| Compound | Space group | Case | Method | Remark | Result |
|---|---|---|---|---|---|
| ScZrAl | I4mm | - | r²SCAN | - | density of electronic states g(E) within roughly 0.4 eV on either side of the Fermi level 0.765 states/eV per atom |
| BaPt₂SnBi | P2₁/m | - | r²SCAN+rVV10 | - | ε_2^inter(0.5 eV) 39; ε_2^inter(0.75 eV) 31; ε_2^inter(1 eV) 25; ε_2^inter(1.25 eV) 21; ε_2^inter(1.5 eV) 21; ε_2^inter(2 eV) 12 |
| Tl3RuCl7 | Cm | - | r²SCAN+rVV10 | - | mean atomic volume 27.8 Å³ per atom |
| CsAs₂Se₃ | Pnma | - | r²SCAN+rVV10 shifted to the HSE06 gap | - | long-wavelength refractive index 2.81; high-frequency dielectric constant ε_∞ 7.88; index of refraction at 589 nm 3.33; long-wavelength birefringence 0.244; Δn(589 nm) 0.346; lowest photon energy with direct absorption coefficient α_dir ≥ 1 μm⁻¹ 2.26 eV |
| NiTeO₄ | Imma | neutral V_Ni center, 24-atom cell, μ_i = μ_i(pure element) | GGA-PBEsol | not the ground state | formation energy 1.11 eV |
| Pd₄Al₉O₁₆ | P3̄m1 | - | r²SCAN | - | B_0 202 GPa |
| Ca₂Sb₂O₂Se₃ | C2/m | electron transport | HSE06+SOC | - | S (900 K, doping 1e+18 cm⁻³) -227 μV K⁻¹; S (900 K, doping 1e+19 cm⁻³) -424 μV K⁻¹; S (900 K, doping 1e+20 cm⁻³) -252 μV K⁻¹; S (900 K, doping 1e+21 cm⁻³) -108 μV K⁻¹ |
| Cs4YI7 | C2/m | - | r²SCAN+rVV10 | - | number of electrons in occupied 5p states per Cs atom 6.0; Cs 5p-band center vs. VBM (occupied states) -7.40 eV; number of electrons in occupied 4d states per Y atom 1.8; number of electrons in occupied 5p states per I atom 5.6; I 5p-band center vs. VBM (occupied states) -1.17 eV |